DFT results

compound, symmetry, case, method, remark, result
Ca2MnAl2Si4BO16, P-1, -, HSE, -, calculated energy gap 1.4 eV
PbCd2ZnSe4, Pm, under biaxial strain of +2.4% in the (001) plane, BEEF-vdW, -, atomic volume 32 A^3/atom
TiNbFe4, F-43m, -, r²SCAN, -, interband contribution to ε_2 at 0.5 eV 56; interband contribution to ε_2 at 0.75 eV 41; interband contribution to ε_2 at 1 eV 40; interband contribution to ε_2 at 1.25 eV 38; interband contribution to ε_2 at 1.5 eV 35; interband contribution to ε_2 at 2 eV 29
Ba2ZnWS6, Fm-3m, -, LDA, -, calculated energy gap 0.0 eV
WRh4Ir2, C2/m, -, r²SCAN, -, avg. Im ε_inter for λ from 800 to 2500 nm 103
Sc3In2Al2N7, R-3m, under biaxial strain of +2% in the (0001) plane, r²SCAN, -, atomic volume 11 A^3/atom
Ba2Mg2MnF10, C2/m, -, r2SCAN+U, -, band-gap shift per unit pressure 34.8 meV/GPa; calculated ∂E_g/∂(ln V) -2.44 eV; calculated rate of change of the minimum vertical gap with the natural logarithm of volume -2.38 eV; logarithmic volume derivative of the magnetic moment 0.00; incompressibility K 70.2 GPa
MgHg3S2Te2, R3m, -, optB88-vdW, without LO-TO splitting, maximum zone-center phonon frequency (no LO-TO splitting) 274 cm⁻¹